DFT results

formula	symmetry	case	functional	surface energy per unit area [J m⁻²]
RbMgPO$_4$ (rubidium magnesium phosphate)	Pnma	(001) surface, top layer O, then Rb	r²SCAN	0.5